First-principles data

At the r²SCAN level, LaPdGaN (space group P4/nmm, tetragonal) shows a σ_abs/V for a small spherical nanoparticle in water at λ = 400–700 nm of 18 μm²/μm³ and a σ_abs/V for a small spherical nanoparticle in water at λ = 700–1350 nm of 14 μm²/μm³.
At the r²SCAN level, Nb4CS5 (space group C2/m, monoclinic) shows a σ_abs/V for a small spherical nanoparticle in water at λ = 400–700 nm of 15 μm²/μm³ and a σ_abs/V for a small spherical nanoparticle in water at λ = 700–1350 nm of 3.7 μm²/μm³.
According to r²SCAN, HfMn2Al5 (space group I4/mmm, tetragonal) has a σ_abs/V for a small spherical nanoparticle in water at λ = 400–700 nm of 12 μm²/μm³ and a σ_abs/V for a small spherical nanoparticle in water at λ = 700–1350 nm of 4.2 μm²/μm³.
According to r²SCAN, Rh2B (space group Pnma, orthorhombic) has a σ_abs/V for a small spherical nanoparticle in water at λ = 400–700 nm of 13 μm²/μm³ and a σ_abs/V for a small spherical nanoparticle in water at λ = 700–1350 nm of 3.6 μm²/μm³.
At the r²SCAN level, Zr2Co2Pd (space group P4/mbm, tetragonal) shows a σ_abs/V for a small spherical nanoparticle in water at λ = 400–700 nm of 12 μm²/μm³ and a σ_abs/V for a small spherical nanoparticle in water at λ = 700–1350 nm of 4.1 μm²/μm³.
At the r²SCAN level, RuCuZn3 (space group Cmcm) shows a σ_abs/V for a small spherical nanoparticle in water at λ = 400–700 nm of 17 μm²/μm³ and a σ_abs/V for a small spherical nanoparticle in water at λ = 700–1350 nm of 6.0 μm²/μm³.
According to r²SCAN, Sc4PtGa3 (space group Pmm2) has a σ_abs/V for a small spherical nanoparticle in water at λ = 400–700 nm of 20 μm²/μm³ and a σ_abs/V for a small spherical nanoparticle in water at λ = 700–1350 nm of 5.3 μm²/μm³.
According to r²SCAN, Co3Ir (space group Pmmm) has a σ_abs/V for a small spherical nanoparticle in water at λ = 400–700 nm of 12 μm²/μm³ and a σ_abs/V for a small spherical nanoparticle in water at λ = 700–1350 nm of 3.7 μm²/μm³.